Simulation summary

We ran r2SCAN meta-GGA on Ba2LaFe3O9 in P-3m1 and found that its net spin moment is 0.00 μ_B/atom.